Calculated properties

intermetallic BaAuSn₂ [#63] by DFT-r2SCAN -> unscreened plasma energy of free electrons 3.97 eV, least unscreened plasma energy over polarisations 2.29 eV, lowest plasmon 11.00 eV, sunlight absorbed by an opaque piece 46 %, daylight through a 10 nm film 29 %, width of hyperbolic range 0.00 eV